| crystal | symmetry | theory | remark | result |
|---|---|---|---|---|
| Mg2HgTe3 | #9 | r2SCAN and r2SCAN+rVV10 | signs depend on the cell's orientation | Pockels coefficient (r33) 9.57 pm/V; Pockels coefficient (r21) 6.02 pm/V; Pockels coefficient (r62) 5.42 pm/V; Pockels coefficient (r11) -5.03 pm/V; Pockels coefficient (r23) -4.31 pm/V; Pockels coefficient (r51) -4.00 pm/V |
| ScIn(PO4)2 | #119 | r2SCAN | signs depend on the cell's orientation | Pockels coefficient (r51) -1.89 pm/V; Pockels coefficient (r13) -1.19 pm/V |
| Zn2GaTaN4 | Pmn21 | r2SCAN | signs depend on the cell's orientation | Pockels coefficient (r33) 1.58 pm/V; Pockels coefficient (r51) -1.34 pm/V; Pockels coefficient (r13) -1.23 pm/V; Pockels coefficient (r23) -1.19 pm/V; Pockels coefficient (r42) -1.15 pm/V |
| InAs3O9 | Cc | r2SCAN | signs depend on the cell's orientation | Pockels coefficient (r53) 0.23 pm/V; Pockels coefficient (r21) -0.22 pm/V; Pockels coefficient (r62) 0.20 pm/V; Pockels coefficient (r31) 0.19 pm/V |
| 24R-silicon carbide | #160 | r2SCAN | signs depend on the cell's orientation | Pockels coefficient (r13) 0.28 pm/V; Pockels coefficient (r51) 0.27 pm/V; Pockels coefficient (r22) 0.10 pm/V |
| cesium bromate | #160 | r2SCAN | signs depend on the cell's orientation | Pockels coefficient (r33) -1.66 pm/V; Pockels coefficient (r51) 0.64 pm/V; Pockels coefficient (r13) 0.57 pm/V; Pockels coefficient (r22) -0.49 pm/V |
| rubidium lithium molybdate | #9 | r2SCAN | signs depend on the cell's orientation | Pockels coefficient (r21) 0.48 pm/V; Pockels coefficient (r13) -0.34 pm/V; Pockels coefficient (r42) -0.30 pm/V; Pockels coefficient (r11) 0.07 pm/V |
| copper(I) thiocyanate | #186 | r2SCAN | signs depend on the cell's orientation | Pockels coefficient (r33) 2.95 pm/V; Pockels coefficient (r13) -1.55 pm/V; Pockels coefficient (r51) -1.26 pm/V |
| ZnMoTeO6 | #18 | r2SCAN and r2SCAN+rVV10 | signs depend on the cell's orientation | Pockels coefficient (r52) -4.45 pm/V; Pockels coefficient (r41) -3.31 pm/V; Pockels coefficient (r63) -2.12 pm/V |
| InAlSe3 | Cmc21 | r2SCAN and r2SCAN+rVV10 | signs depend on the cell's orientation | Pockels coefficient (r23) -3.66 pm/V; Pockels coefficient (r33) -1.44 pm/V; Pockels coefficient (r13) -1.13 pm/V; Pockels coefficient (r42) -1.02 pm/V; Pockels coefficient (r51) 0.21 pm/V |
| Al11O15N | #1 | r2SCAN | signs depend on the cell's orientation | Pockels coefficient (r12) 0.17 pm/V; Pockels coefficient (r33) 0.12 pm/V; Pockels coefficient (r61) 0.09 pm/V; Pockels coefficient (r43) -0.07 pm/V; Pockels coefficient (r22) 0.05 pm/V; Pockels coefficient (r51) -0.05 pm/V |
| SrAl2SiO3N2 | P212121 | r2SCAN | signs depend on the cell's orientation | Pockels coefficient (r52) 0.58 pm/V; Pockels coefficient (r41) 0.25 pm/V; Pockels coefficient (r63) 0.17 pm/V |
| molybdenum trioxide | #173 | r2SCAN | signs depend on the cell's orientation | Pockels coefficient (r33) -22.8 pm/V; Pockels coefficient (r51) -13.0 pm/V; Pockels coefficient (r13) -10.7 pm/V; Pockels coefficient (r41) -0.94 pm/V |
| CdC7H2O6·3H2O | P1 | r2SCAN | signs depend on the cell's orientation | Pockels coefficient (r33) -1.55 pm/V; Pockels coefficient (r22) 1.35 pm/V; Pockels coefficient (r13) 1.25 pm/V; Pockels coefficient (r53) -0.96 pm/V; Pockels coefficient (r32) 0.88 pm/V; Pockels coefficient (r23) 0.77 pm/V |
| GaOF | #92 | r2SCAN | signs depend on the cell's orientation | Pockels coefficient (r41) 0.13 pm/V |
| Ca2ZnSb2 | #36 | r2SCAN and r2SCAN+rVV10 | signs depend on the cell's orientation | Pockels coefficient (r33) 4.83 pm/V; Pockels coefficient (r13) 2.03 pm/V; Pockels coefficient (r51) 1.00 pm/V; Pockels coefficient (r23) 0.55 pm/V; Pockels coefficient (r42) -0.36 pm/V |
| Bi2OS2 | Cmc21 | r2SCAN | signs depend on the cell's orientation | Pockels coefficient (r33) -10.2 pm/V; Pockels coefficient (r42) 8.25 pm/V; Pockels coefficient (r23) 6.56 pm/V; Pockels coefficient (r51) 5.88 pm/V; Pockels coefficient (r13) 0.83 pm/V |
| CsCdPO4 | P21 | r2SCAN | signs depend on the cell's orientation | Pockels coefficient (r32) 0.07 pm/V; Pockels coefficient (r12) -0.03 pm/V |
| BaYMgNbO6 | #1 | r2SCAN | signs depend on the cell's orientation | Pockels coefficient (r13) 0.39 pm/V; Pockels coefficient (r12) 0.37 pm/V; Pockels coefficient (r41) -0.27 pm/V; Pockels coefficient (r32) -0.23 pm/V; Pockels coefficient (r52) -0.19 pm/V; Pockels coefficient (r53) 0.03 pm/V |
| NaGaSiO4 | P63 | r2SCAN | signs depend on the cell's orientation | Pockels coefficient (r33) -0.79 pm/V; Pockels coefficient (r13) 0.19 pm/V; Pockels coefficient (r41) -0.11 pm/V; Pockels coefficient (r51) 0.07 pm/V |
| Ba2CaBi2 | #36 | r2SCAN and r2SCAN+rVV10 | signs depend on the cell's orientation | Pockels coefficient (r23) 4.28 pm/V; Pockels coefficient (r42) 3.30 pm/V; Pockels coefficient (r33) -2.32 pm/V; Pockels coefficient (r13) 1.26 pm/V; Pockels coefficient (r51) 0.25 pm/V |
| Ag2BeGeSe4 | #82 | r2SCAN | signs depend on the cell's orientation | Pockels coefficient (r41) -5.50 pm/V; Pockels coefficient (r63) -4.65 pm/V; Pockels coefficient (r13) -2.85 pm/V; Pockels coefficient (r51) -2.39 pm/V |
| Zn2GeSe4 | I-4 | r2SCAN | signs depend on the cell's orientation | Pockels coefficient (r63) -4.13 pm/V; Pockels coefficient (r41) -3.84 pm/V; Pockels coefficient (r51) 1.14 pm/V; Pockels coefficient (r13) 0.69 pm/V |
| Nd3CuSnS7 | #173 | r2SCAN | signs depend on the cell's orientation | Pockels coefficient (r33) 1.97 pm/V; Pockels coefficient (r13) -1.02 pm/V; Pockels coefficient (r51) -0.52 pm/V; Pockels coefficient (r41) -0.08 pm/V |
| Al2SiS | #122 | r2SCAN | signs depend on the cell's orientation | Pockels coefficient (r63) 1.79 pm/V; Pockels coefficient (r41) 1.39 pm/V |
| InAlN2 | Pmc21 | r2SCAN | signs depend on the cell's orientation | Pockels coefficient (r13) 1.44 pm/V; Pockels coefficient (r33) -1.18 pm/V; Pockels coefficient (r51) 0.94 pm/V; Pockels coefficient (r23) 0.43 pm/V; Pockels coefficient (r42) 0.23 pm/V |
| BiAsN | #8 | r2SCAN and r2SCAN+rVV10 | signs depend on the cell's orientation | Pockels coefficient (r21) 6.21 pm/V; Pockels coefficient (r62) 6.12 pm/V; Pockels coefficient (r11) -6.03 pm/V; Pockels coefficient (r31) -3.38 pm/V; Pockels coefficient (r53) -1.10 pm/V; Pockels coefficient (r33) -0.58 pm/V |
| zinc tantalate | #150 | r2SCAN | signs depend on the cell's orientation | Pockels coefficient (r41) 0.96 pm/V; Pockels coefficient (r11) 0.88 pm/V |